Computed values

Crystal & Space group & System & Functional & Remark & Result & experiment \\
\hline
Co2IrNi & P4/mmm & - & PBEsol+DMFT & - & largest lasting magnetic moment of any d shell in the paramagnetic regime 0.731 μB; maximum short-time (τ = 0) d-shell moment 1.618 μB; mass enhancement factor 1.934 & - \\
europium cobalt ruthenium germanide Eu$_{2}$CoRu$_{3}$Ge$_{4}$ & P-4m2, #115 & - & r²SCAN & - & ρ 8.82 g/cc; energy above the lowest-energy combination of other phases 10 meV per atom; cohesive energy per atom 4.90 eV atom⁻¹; DOS(E$_{F}$) 0.81 per eV per atom & - \\
sodium mercury sulfide Na$_{5}$HgS$_{3}$ & C2/c, #15 & - & r²SCAN & - & average Bader volume of Na 10.1 Å³; average Bader volume of Hg 34.4 Å³; average Bader volume of S 42.3 Å³ & - \\
CuIn$_2$AsS$_2$ & I$\bar{4}$m2 & - & PET-OMAD-S (machine-learned potential) & - & formation enthalpy -0.4 eV atom⁻¹ & - \\
ordered Cd$_{0.75}$Zn$_{0.25}$O & Cmmm, #65 & holes in the valence band & HSE06 with spin–orbit coupling & - & thermopower at 900 K for a doping level of 1e+18 cm⁻³ 536 μV/K; thermopower at 900 K for a doping level of 1e+19 cm⁻³ 597 μV/K; thermopower at 900 K for a doping level of 1e+20 cm⁻³ 404 μV/K; thermopower at 900 K for a doping level of 1e+21 cm⁻³ 216 μV/K & - \\
La3ZnGaSe7 & P63 & - & r²SCAN+rVV10 shifted to the HSE06 gap & - & calculated onset–gap separation (E$_{onset}$ − E$_{gap}$) 0.55 eV; lowest photon energy with direct absorption coefficient α$_{dir}$ ≥ 10 μm⁻¹ 3.38 eV; α$_{dir}$(589 nm) 0.00 per μm; limiting efficiency of a 0.5-micrometre-thick solar cell based on the direct absorption spectrum 4.3 % & - \\
Ba$_{2}$O$_{2}$Sb$_{2}$Se$_{3}$ & C2/m, #12 & - & HSE06 with spin–orbit coupling & - & intrinsic conductivity normalised by the scattering time τ along the axis of highest σ at 900 K 0.0053 ×10¹⁸ per Ω m s; undoped σ/τ along the second-best conducting axis at 900 K 0.0022 ×10¹⁸ per Ω m s; undoped electrical conductivity normalised by relaxation time τ (third principal axis, 900 K) 0.00040 ×10¹⁸ per Ω m s & - \\
ordered Mg$_{0.5}$Cd$_{0.25}$Zn$_{0.25}$Se & Pmm2, #25 & - & r²SCAN & - & mean atomic volume 26 Å³ per atom & - \\
zinc-blende Si$_{0.5}$Ge$_{0.5}$ & - & C$_{Si}$–V$_{Ge}$, atomically ordered alloy & HSE & C_Si–v_Ge(0) can rearrange into a lower defect; shallow levels aren't counted & maximum stable defect charge q 0 e & - \\
Pt(001) on PbO(001) (litharge structure) & - & - & r²SCAN+rVV10 with HSE06 band edges & - & barrier height Φ$_{Bn}$ 0.92 eV & Pt on PbO: Schottky barrier for electrons = 0.95 eV (300 K) \\
ordered Cd$_{0.5}$Zn$_{0.5}$Te & R3m, #160 & - & r²SCAN+rVV10 and r²SCAN & - & Fröhlich coupling constant α for electrons 0.279; E$_{b}$ (electron polaron) 6.3 meV; polaronic electron mass 0.11 m₀; hole Fröhlich parameter α$_{h}$ 0.587; stabilisation energy of the hole polaron 13 meV; effective mass of the hole polaron 0.49 m₀ & - \\
Be2ZnCd5S8 & C2 & - & r²SCAN & - & mean atomic volume 21 Å³ per atom & - \\